{"formula": "Br3 Se1", "sg": "Cm, no. 8", "case": "at p = 1 GPa", "xc": "HSE06+D3", "longest distance from Br to its first shell of neighbours [Å]": 2.714, "change in volume [%]": -10.79}